When Rb4MnPu3S8 (space group No. 166) is calculated with r2SCAN+rVV10, the distance between the nearest manganese and sulfur atoms is 2.70 Å, the distance between the nearest plutonium and sulfur atoms is 2.77 Å and the distance between the nearest rubidium and sulfur atoms is 3.27 Å.
When YbRe2 (space group P63/mmc) is calculated with r2SCAN meta-GGA, the first-neighbor distance r(Re–Re) is 2.61 Å and the distance between the nearest ytterbium and rhenium atoms is 3.10 Å.
When BaNiSn2 (space group No. 63) is calculated with r2SCAN meta-GGA, the distance between the nearest nickel and tin atoms is 2.58 Å and the distance between the nearest barium and tin atoms is 3.54 Å.
We ran r2SCAN meta-GGA on La2CuGa4Al3 (space group P-4m2) and found that its distance between the nearest gallium and aluminum atoms is 2.51 Å, its distance between the nearest copper and gallium atoms is 2.56 Å and its distance between the nearest lanthanum and aluminum atoms is 3.31 Å.